{"formula": "ZrSn2C3", "sg": "Imm2, no. 44", "xc": "r²SCAN", "mean electron mass [electron masses]": 0.33}
{"formula": "Rb2NaGeBr5", "sg": "Cmc2_1, no. 36", "xc": "r²SCAN+rVV10", "mean electron mass [electron masses]": 0.91}